First-principles data

[r2SCAN] Zr4ZnN3 (space group P6_3/mmc, no. 194): electronic density of states near the Fermi level (within about 0.4 eV) = 0.381 states/eV per atom
[r2SCAN+U] Y2MoO5 (space group Pnma), at 600 K: grain-interior phonon thermal conductivity parallel to a at 100 nm grain size = 2.9 W m-1 K-1, intragranular κ_lat along the b axis (grain size 100 nm) = 4.3 W m-1 K-1, single-grain lattice thermal conductivity κl (c axis, 100 nm grain) = 3.1 W m-1 K-1
[HSE06] Ba4Mg5La (space group P4/mmm, no. 123), (110) face, 5.9 Å thick film (remark: doubtful: it includes the strain energy of another functional's geometry): E_surf = 0.5 J/m^2
[r2SCAN] CaZnPF (space group P4/nmm, no. 129), 600 K: κL,a = 2.9 W m-1 K-1, κph ∥ b = 2.9 W m-1 K-1, c-axis phonon thermal conductivity kph = 1.6 W m-1 K-1
[r2SCAN+rVV10] BeAl2TeSe3 (space group P1, no. 1): bulk modulus = 50 GPa
[r2SCAN] CuSn(BO3)2 (space group P-1, no. 2): magnetization M = 0.0 μ_B/atom
[r2SCAN] NbPt7 (space group C2/m, no. 12): CIELAB lightness L* = 86, CIE a* = 1, CIELAB yellow-blue coordinate b* = 1, metric chroma C*ab = 2
[r2SCAN] Hf2Co3Al (space group Cmmm, no. 65): lowest zone-center optical phonon frequency (negative if imaginary) = 96.22 cm-1
[r2SCAN] Mg2Ag7ZnSb2 (space group Cmmm, no. 65): magnitude of e²qQ/h at the Zn site = 2.25 MHz, Zn NQR frequency ν_NQR (highest line) = 0.656 MHz, principal EFG component Vzz at the Sb site = 20.1 ×10²¹ V/m², (Vxx − Vyy)/Vzz at the Sb site = 0.35, magnitude of e²qQ/h at the Sb site = 264 MHz, Sb NQR frequency ν_NQR (highest line) = 77.3 MHz
[HSE06 + SOC] Ba3In2O5Te (space group P4/mmm, no. 123), holes: (S²σ/τ)_max at T = 300 K subject to abs(S) ≥ 100 μV/K = 4.4 ×10¹⁰ W/(m K² s)
[r2SCAN] K2Hg7 (space group P-3m1): bulk resistivity times mean free path along the axis where the product is largest = 24.6 ×10⁻¹⁶ Ω m²
[HSE06] ordered Hf0.5Zr0.5O2 (space group Pc, no. 7), complex formed by a substitutional Y impurity at the Hf site and a substitutional Sc impurity at the Hf site, ordered alloy phase (remark: shallow levels aren't counted): min. stable charge state = -2 e
[r2SCAN] Nb2NiSe4 (space group C2/m): average QTAIM atomic volume of Ni = 11.6 Å³, average QTAIM atomic volume of Nb = 14.1 Å³, average QTAIM atomic volume of Se = 23.8 Å³
[r2SCAN] Au5GeO4 (space group P21/c), (001) surface: E_surf = 0.5 J/m^2
[r2SCAN+SOC] Hf2WC2N (space group Imm2): V/N = 11 A^3/atom
[r2SCAN] Ta2NbMo (space group F-43m): average Ta Bader charge = 0.07 e, average Nb Bader charge = 0.43 e, average Mo Bader charge = -0.57 e